## LiHF2 in R-3m
LC-ωPBE results
cell volume (hexagonal axes): 102.2 Å³
number of formula units Z: 3

## monoclinic ordered Al$_{0.5}$Ga$_{1.5}$O$_3$ in Cm, no. 8
PBEsol results
conventional cell volume: 204.7 Å³
number of atoms in the cell: 20

## MgCdTe2 in R3m
PET-OMAD-S (machine-learned potential) results
volume of the conventional unit cell (hexagonal axes, 12 atoms): 405.3 Å³

## ScPSe4 in C2/m
r²SCAN+rVV10 results
unit cell volume: 619.0 Å³
number of atoms in the cell: 24